First-principles data

We ran r²SCAN+U on FeTaO4 (space group C2/m) and found that its cell volume is 307.0 Å³ and its number of formula units Z is 4.
We ran HSE06 on BClMg2N2 (space group #15) and found that its unit-cell volume (Z = 4) is 358.2 Å³.
We ran PBEsol on brunogeierite (iron(II) orthogermanate) and found that its unit-cell volume (56 atoms) is 580.2 Å³.
We ran Stillinger-Weber (force field) on Cd4Se3Te3Zn2 (space group #8) and found that its unit cell volume (24 atoms) is 693.2 Å³ and its volume per atom is 28.88 Å³.
When NbO4V (space group #13) is calculated with r²SCANh, the cell volume is 129.8 Å³ and the number of formula units Z is 2.
When magnesium germanium nitride (space group #166) is calculated with PET-MAD-S 1.6+D3(BJ) (machine-learned potential), the cell volume V (hexagonal axes) is 110.8 Å³ and the number of atoms in the cell is 12.
We ran LAK on cubic diamond (carbon) and found that its volume of the unit cell is 45.77 Å³, its number of atoms in the cell is 8 and its volume per atom is 5.722 Å³.
We ran r2SCAN on Ca3H9La (space group #8) and found that its unit-cell volume is 996.1 Å³, its number of formula units Z is 6 and its volume per atom is 12.77 Å³.
When Hf4N5Zr (space group #87) is calculated with r2SCAN, the volume of the unit cell is 233.6 Å³ and the number of formula units Z is 2.
We ran rev-vdW-DF2 on ordered NaCl0.5I0.5 (space group #38) and found that its cell volume V is 237.6 Å³, its number of atoms in the cell is 8 and its volume per atom is 29.70 Å³.
When Cl4CuLi3 (space group #121) is calculated with r2SCAN, the unit-cell volume (Z = 2) is 320.6 Å³ and the volume per atom is 20.04 Å³.
We ran revTPSS on Al4Pt4Si3Zn (space group #160) and found that its unit cell volume (hexagonal axes, Z = 3) is 591.8 Å³.
When PtHg (space group P4/mmm) is calculated with PBEsol, the unit cell volume (Z = 1) is 34.32 Å³.
We ran BEEF-vdW on Fe2InTi3 (space group #123) and found that its unit cell volume is 91.03 Å³, its number of atoms in the cell is 6 and its volume per atom is 15.17 Å³.
When AuRbS2 (space group #127) is calculated with r2SCAN, the cell volume V is 214.5 Å³ and the number of formula units Z is 2.
When Hf2MoN3 (space group #71) is calculated with PBEsol, the unit cell volume is 131.1 Å³ and the number of formula units Z is 2.
When La3Te2S2 (space group C2/m) is calculated with PBEsol, the volume of the conventional unit cell (14 atoms) is 445.6 Å³.
When ordered CdSe0.75Te0.25 (space group #156) is calculated with SevenNet-0 (machine-learned potential), the unit-cell volume (8 atoms) is 251.7 Å³ and the volume per atom is 31.46 Å³.
When In5LaSr4 (space group #123) is calculated with SOGGA, the volume of the conventional unit cell is 312.4 Å³ and the number of formula units Z is 1.
When BrI2Sc2 (space group #12) is calculated with r²SCAN+D4, the unit-cell volume is 652.0 Å³ and the number of formula units Z is 4.
We ran LDA on Ga4In2PSb5 (space group #156) and found that its conventional cell volume is 335.8 Å³ and its number of atoms in the cell is 12.
We ran PBEsol on BaO3Pd (space group #186) and found that its volume of the unit cell is 147.8 Å³ and its number of formula units Z is 2.
When Li2ReBr6 (space group R-3) is calculated with BEEF-vdW (remark: not the ground state), the conventional cell volume (hexagonal axes, 27 atoms) is 759.0 Å³.
When BrCsI2Pb (space group #62) is calculated with BEEF-vdW, the volume of the unit cell (20 atoms) is 976.8 Å³.
When Mg2PbS4Zn (space group #156) is calculated with SCAN+rVV10, the cell volume (Z = 1) is 191.6 Å³.
We ran PBEsol on In2O3 (space group R-3m) and found that its unit cell volume (hexagonal axes) is 417.2 Å³, its number of formula units Z is 3 and its volume per atom is 27.81 Å³.
We ran HSE06 on AuLa3S6 (space group #2) and found that its cell volume V is 259.5 Å³, its number of atoms in the cell is 10 and its volume per atom is 25.95 Å³.
We ran MACE-MPA-0 (machine-learned potential) on Hf5C4As (space group Immm) and found that its cell volume V (Z = 2) is 278.3 Å³ and its volume per atom is 13.91 Å³.
When Ag2Al6CoRu (space group #156) is calculated with HSEsol+SOC, the unit cell volume (Z = 1) is 154.6 Å³ and the volume per atom is 15.46 Å³.
When PdW4 (space group #69) is calculated with HSE06, the conventional cell volume is 310.9 Å³, the number of atoms in the cell is 20 and the volume per atom is 15.55 Å³.
We ran PBE on MoSi6W2 (space group #21) and found that its cell volume V is 244.7 Å³ and its number of formula units Z is 2.
We ran SevenNet-0 (machine-learned potential) on In2B2AsBi3 (space group C2) (remark: doubtful: it relaxed to a cell whose proportions differ from the given one's by over 8%) and found that its unit cell volume is 404.2 Å³ and its number of formula units Z is 2.